Simulation summary

r2SCAN+U run on CoRh3O6 [R-3m, No. 166] finished: volume of the conventional unit cell (hexagonal axes, Z = 12) = 1296 Å³, volume per atom = 10.80 Å³
r2SCAN run on Sc3Cu2Hg4 [P-6, No. 174] finished: volume of the conventional unit cell = 171.3 Å³, number of atoms in the cell = 9, volume per atom = 19.03 Å³
r2SCAN run on SiAs2Se5 [P21/c, No. 14] finished: volume of the conventional unit cell = 915.8 Å³, number of atoms in the cell = 32
r2SCAN+rVV10 run on HfVF8 [C2/c] finished: volume of the conventional unit cell = 540.8 Å³, number of formula units Z = 4
MACE-MPA-0 (machine-learned potential) run on BaPtIn5 [P4/mmm, No. 123] finished: volume of the conventional unit cell (Z = 1) = 189.3 Å³
r2SCAN run on Li3Mn8Al5 [I4/mmm, No. 139] finished: volume of the conventional unit cell (32 atoms) = 458.2 Å³, volume per atom = 14.32 Å³
r2SCAN run on Li2S2O7 [Pnma] finished: volume of the conventional unit cell (44 atoms) = 525.8 Å³
r2SCAN+U run on Mn5O4F2 [C2, No. 5] finished: volume of the conventional unit cell (22 atoms) = 284.7 Å³, volume per atom = 12.94 Å³
MACE-MPA-0 (machine-learned potential) run on ZrTaN2 [P4/mmm] finished: volume of the conventional unit cell = 46.25 Å³, number of formula units Z = 1
r2SCAN run on K4Hf5O12 [P-3m1, No. 164] finished: volume of the conventional unit cell (21 atoms) = 300.7 Å³
PBE run on SrRu2B2 [I4/mmm, No. 139] finished: volume of the conventional unit cell (10 atoms) = 169.7 Å³
HSE06 run on La3AuAl3Si2 [P-62m, No. 189] finished: volume of the conventional unit cell = 202.8 Å³, number of atoms in the cell = 9
r2SCAN+rVV10 run on Sr2Ca3B3N6 [Fmmm, No. 69] finished: volume of the conventional unit cell (56 atoms) = 820.4 Å³
PBE run on SiGe [Imm2] finished: volume of the conventional unit cell = 265.1 Å³, number of formula units Z = 6
r2SCAN run on BaCu3O4 [Cmmm, No. 65] finished: volume of the conventional unit cell = 239.3 Å³, number of formula units Z = 2, volume per atom = 14.96 Å³
r2SCAN+rVV10 run on YZr4N6 [Cmcm, No. 63] finished: volume of the conventional unit cell = 557.9 Å³, number of formula units Z = 4
r2SCAN+U+rVV10 run on Ni3(Se2O7)(SeO4)2 [C2/m] finished: volume of the conventional unit cell (88 atoms) = 1098 Å³
r2SCAN run on MnV2O5 [Cmcm, No. 63] finished: volume of the conventional unit cell = 416.3 Å³, number of formula units Z = 4, volume per atom = 13.01 Å³
r2SCAN+rVV10 run on Tb7Cu3Te12 [P1] finished: volume of the conventional unit cell (Z = 1) = 675.2 Å³
r2SCAN+rVV10 run on BiNb2O7 [P-1, No. 2] finished: volume of the conventional unit cell = 251.2 Å³, number of atoms in the cell = 20
LAK run on caesium hydroxide [Cmc21, No. 36] finished: volume of the conventional unit cell = 227.2 Å³, number of formula units Z = 4
r2SCAN run on Ca3La2YO3(BO3)3 [C2, No. 5] finished: volume of the conventional unit cell = 552.7 Å³, number of formula units Z = 2, volume per atom = 13.16 Å³
r2SCAN run on WFeSn [F-43m] finished: volume of the conventional unit cell = 199.6 Å³, number of formula units Z = 4
BEEF-vdW run on Hf2Co [I4/mcm, No. 140] finished: volume of the conventional unit cell (Z = 4) = 216.4 Å³, volume per atom = 18.03 Å³
PBEsol run on Hf2TaIr5 [Pbam, No. 55] finished: volume of the conventional unit cell = 253.9 Å³, number of atoms in the cell = 16, volume per atom = 15.87 Å³
r2SCAN run on TiSiC2 [P3m1, No. 156] finished: volume of the conventional unit cell (Z = 1) = 46.67 Å³, volume per atom = 11.67 Å³
PBEsol run on AgCuAl2Se4 [I-42m] finished: volume of the conventional unit cell (16 atoms) = 361.7 Å³, volume per atom = 22.61 Å³
r2SCAN+rVV10 run on ZnNiSb2S5 [Cm, No. 8] finished: volume of the conventional unit cell = 792.7 Å³, number of atoms in the cell = 36
MACE-MPA-0 (machine-learned potential) run on ordered Sn0.375Ge0.625 [Cm, No. 8] finished: volume of the conventional unit cell (16 atoms) = 441.7 Å³, volume per atom = 27.61 Å³
PBE+D3(BJ) run on B4N3P [Imm2, No. 44] finished: volume of the conventional unit cell = 168.6 Å³, number of formula units Z = 2
r2SCAN+rVV10 run on KNiAs [P4/nmm, No. 129] finished: volume of the conventional unit cell (6 atoms) = 128.0 Å³, volume per atom = 21.33 Å³
PBEsol run on Na2HgI4 [I-4, No. 82] finished: volume of the conventional unit cell = 583.4 Å³, number of formula units Z = 2